Computed values

compound; symmetry; functional; result
MgCdZnSe3; Imm2; PBEsol+D3(BJ); "unit cell volume 296.9 Å³; number of formula units Z 2"
Ag2ZnAuF6; P-1; r2SCAN; "unit cell volume (Z = 1) 136.6 Å³; volume per atom 13.66 Å³"
4H-ZnS; -; HSE06; "unit cell volume 159.8 Å³; number of atoms in the cell 8"
KZn4(BO3)3; P2/c; r2SCAN+rVV10; unit cell volume (Z = 2) 418.5 Å³